First-principles data

crystal, space group, system, theory, remark, Seebeck coefficient α for a doping density of 1e+18/cm³ at 900 K [μV K⁻¹], Seebeck coefficient α for a doping density of 1e+19/cm³ at 900 K [μV K⁻¹], Seebeck coefficient α for a doping density of 1e+20/cm³ at 900 K [μV K⁻¹], Seebeck coefficient α for a doping density of 1e+21/cm³ at 900 K [μV K⁻¹]
GaLaOSe2, #29, n-type conduction, r2SCAN with spin–orbit coupling, -, -660, -462, -267, -105
O9Si3SrZr, #188, p-type conduction, r2SCAN with spin–orbit coupling, -, 797, 599, 400, 201
La3O7Sb, #63, p-type conduction, r2SCAN with spin–orbit coupling, -, 764, 566, 368, 176
KHoS2, R-3m, holes, HSE06, -, 709, 511, 315, 144
BLaPt2, #180, n-type conduction, r2SCAN with spin–orbit coupling, "The undoped crystal's own electrons and holes change the coefficient by 10 μV/K or more up to 10²¹ per cm³ at 300 K, up to 10²¹ at 600 K and up to 10²¹ at 900 K, and the second set's often at heavier doping and lower temperature too. Those values hang on the overlap, and on giving electrons and holes the same relaxation time. r2SCAN can close a real gap. HSE06 gives these bands no gap", -3, -3, -4, -7
cubic O2Zn, -, n-type conduction, HSE06 with spin–orbit coupling, -, -837, -639, -440, -240
Mg2ZrO4, C2/m, electrons, r2SCAN with spin–orbit coupling, -, -693, -496, -303, -142
Bi3ClO4, #15, n-type conduction, r2SCAN with spin–orbit coupling, -, -629, -432, -242, -95
Ba2InTaO6, Fm-3m, electrons, r2SCAN with spin–orbit coupling, -, -874, -675, -477, -278
Ba3Sc2O6, I4/mmm, electrons, r2SCAN with spin–orbit coupling, -, -637, -439, -241, -61
Na3MoO3F3, R3, holes, r2SCAN with spin–orbit coupling, "The holes are so heavy that they may hop rather than move in bands, which the calculation assumes", 868, 669, 471, 270
monoclinic GaTe, C2/m, holes, HSE06 with spin–orbit coupling, -, 606, 408, 215, 68